First-principles data

| compound | symmetry | method | volume of the unit cell (Z = 1) [Å³] |
|---|---|---|---|
| Sr-Rh-Ag compound Sr6Rh2Ag | P-31m, #162 | r²SCAN | 350.2 |